{"formula": "FeNaSe2", "sg": "Pna2_1", "xc": "r2SCAN", "atomic volume [A^3/atom]": 26.5}